DFT results

According to r2SCAN+rVV10, C14H8Br2F2O2 (space group P2_1/c) has a closest C–H contact distance of 1.08 Å, a NN C–C separation of 1.33 Å, a closest C–O contact distance of 1.33 Å, a closest C–F contact distance of 1.35 Å and a closest C–Br contact distance of 1.90 Å.
At the r2SCAN+U+rVV10 level, Cl8CsCuMn2 (space group P-3) shows a closest Mn–Cl contact distance of 2.29 Å, a closest Cu–Cl contact distance of 2.37 Å and a closest Cs–Cl contact distance of 3.63 Å.
According to r2SCAN, ZnTiO3 (space group Cmc21) has a closest Ti–O contact distance of 1.84 Å and a closest Zn–O contact distance of 1.91 Å.
At the r2SCAN level, CaGaPt2Sc (space group I-4m2) shows a NN Pt–Pt separation of 2.63 Å, a closest Pt–Ga contact distance of 2.64 Å, a closest Sc–Pt contact distance of 2.64 Å and a closest Ca–Pt contact distance of 3.20 Å.
At the r2SCAN level, O7V2Zn2 (space group P-1) shows a closest V–O contact distance of 1.65 Å and a closest Zn–O contact distance of 1.96 Å.
At the r2SCAN level, Ga6Sc5Zr5 (space group Amm2) shows a closest Zr–Ga contact distance of 2.77 Å and a closest Sc–Ga contact distance of 2.79 Å.
According to r2SCAN, Y2Cu3In5 (space group Ibam) has a closest Cu–In contact distance of 2.48 Å and a closest Y–In contact distance of 3.14 Å.
According to r2SCAN, AuCu4Sn (space group F-43m) has a NN Cu–Cu separation of 2.46 Å, a closest Cu–Au contact distance of 2.89 Å and a closest Cu–Sn contact distance of 2.89 Å.